compound; symmetry; system; method; result
InK4Br4Cl; I4/m, #87; -; r²SCAN+rVV10 shifted to the HSE06 gap; "ordinary-ray index of refraction at a wavelength of 589 nm 1.81; refractive index at 589 nm for light polarized along c 1.82"
In2Zn3O6; P2_1/m, #11; -; r2SCAN; "Zn 3d orbital occupancy per atom 9.9; Zn 3d-band center vs. VBM (occupied states) -4.30 eV; In 5s orbital occupancy per atom 0.6; In 5s-band center vs. VBM (occupied states) -4.99 eV; In 5p orbital occupancy per atom 0.8; In 5p-band center vs. VBM (occupied states) -3.44 eV"
ScMg2Sb; P4/mmm; -; r2SCAN; magnetic moment 0.0 Bohr magnetons per atom
CrLiRb2O4; Fddd, #70; -; r²SCAN+U; atomic volume 18 Å3/atom
CdLaLuSiO6; R3; -; r2SCAN; "lowest zone-centre optic mode frequency (negative when imaginary) 112.4 cm-1; orientationally averaged electronic relative permittivity ε_r,∞ 4.255; long-wavelength refractive index n_∞ averaged over polarisation directions 2.063; double refraction (n_e − n_o) -0.089"
BiScTe3; R3m; sheet, 1 layer; r²SCAN+D3(BJ); cleavage energy 0.4 J/m²
AgGa; P-6m2; -; r2SCAN; "principal component of the electric field gradient at the gallium site -4.59 ×10²¹ V/m²; (V_xx − V_yy)/V_zz at the Ga site 0.00; Ga quadrupolar coupling constant C_Q (absolute value) 19.0 MHz; frequency of the uppermost Ga NQR line 9.50 MHz"
RbSbBrF3; P-1, #2; Br self-interstitial (Br_i); HSE06; "(+1/0) CTL above the VBM 1.52 eV; (+1/0) CTL below the CBM 3.25 eV; (0/-1) CTL above the VBM 1.66 eV; (0/-1) CTL below the CBM 3.12 eV"